{"compound": "Mg3InN3", "space_group": "P4/mmm", "method": "HISS", "bulk modulus [GPa]": 107}
{"compound": "K2NiF4-type CaNdAlO₄", "space_group": "I4mm", "method": "r2SCAN", "bulk modulus [GPa]": 176}
{"compound": "MgNb₂B₆", "space_group": "P6/mmm", "method": "PET-OMat-S (machine-learned potential)", "bulk modulus [GPa]": 218}
{"compound": "ordered Cd₀.₅Zn₀.₅S", "space_group": "P3m1", "method": "r2SCAN", "bulk modulus [GPa]": 66}
{"compound": "CaLaAu₂", "space_group": "Fm3̄m", "method": "r2SCAN", "bulk modulus [GPa]": 67}
{"compound": "TlCr₂V₃S₈", "space_group": "Cm", "method": "r2SCAN", "bulk modulus [GPa]": 63}
{"compound": "Ni₄Rh", "space_group": "I4/m", "method": "r2SCAN", "bulk modulus [GPa]": 225}
{"compound": "CoPtAs", "space_group": "F4̄3m", "system": "at the lattice parameters of CoNiAs", "method": "r2SCAN", "bulk modulus [GPa]": 366}
{"compound": "Ba₃Ga₂Al₄", "space_group": "P6̄m2", "method": "r2SCAN", "bulk modulus [GPa]": 39}
{"compound": "C₈H₆FNO", "space_group": "P2₁", "method": "r²SCAN+rVV10", "bulk modulus [GPa]": 14}
{"compound": "hexagonal close-packed Ru", "method": "optB86b-vdW", "bulk modulus [GPa]": 331, "experiment": "bulk modulus = 320.8 GPa (hcp)"}
{"compound": "LuRuO₄", "space_group": "P2₁/c", "method": "r2SCAN", "bulk modulus [GPa]": 193}
{"compound": "NaSn₃Te₄", "space_group": "Cmmm", "method": "r²SCAN+rVV10", "bulk modulus [GPa]": 42}
{"compound": "Ca₃Ag₃SbP₂", "space_group": "P6̄2m", "method": "r2SCAN", "bulk modulus [GPa]": 68}
{"compound": "TaMoRhCo", "space_group": "Fmmm", "method": "PET-OMat-S (machine-learned potential)", "bulk modulus [GPa]": 239}
{"compound": "Ca₄Ag₂Sn", "space_group": "R3̄m", "method": "r2SCAN", "bulk modulus [GPa]": 32}